Crystal  Space group  Theory  Remark  Result
Al₃Co₄Ru  P4mm, tetragonal  DFT-r2SCAN  doubtful  volume of the conventional unit cell (8 atoms) 98.77 Å³
NbSi  Pnma, orthorhombic  PET-OMAD-S (machine-learned potential)  -  volume of the conventional unit cell 121.2 Å³; number of formula units Z 4
ordered ZnSnSb₁.₅P₀.₅  C2, monoclinic  r2SCAN+rVV10  -  volume of the conventional unit cell 457.9 Å³; number of atoms in the cell 16
cubic Laves phase Fe₂Y  -  RPBE  -  volume of the conventional unit cell 402.5 Å³; number of atoms in the cell 24; volume per atom 16.77 Å³